Calculated properties

Formula  Space group  Method  Result
C12H8CuN10  P21/c  r²SCAN+rVV10  occupation n_3d per Cu atom 9.2; DOS-weighted average of E − E_VBM over occupied Cu 3d states -2.12 eV; occupation n_2p per C atom 2.4; DOS-weighted average of E − E_VBM over occupied C 2p states -5.33 eV; occupation n_2p per N atom 3.7; DOS-weighted average of E − E_VBM over occupied N 2p states -3.94 eV
Ra2Ca2Bi2S  I4/mmm  r²SCAN+rVV10  principal EFG component Vzz at the Bi site -2.62 ×10²¹ V/m²; (Vxx − Vyy)/Vzz at the Bi site 0.00; absolute value of the nuclear quadrupole coupling constant of bismuth 26.7 MHz; highest Bi NQR frequency 4.46 MHz; principal EFG component Vzz at the S site 1.16 ×10²¹ V/m²; (Vxx − Vyy)/Vzz at the S site 0.00